DFT results

formula, symmetry, functional, remark, total magnetic moment [μB per formula unit]
rhombohedral BaGeF6, #166, DFT (r2SCAN), -, 0.00
hexagonal Sc2Co3In, #194, DFT (r2SCAN), doubtful, 3.89
orthorhombic Cu2CoSnSe4, #42, DFT-LDA, -, 0.00
alpha-PuSi2, -, DFT-LDA, not the ground state, 5.27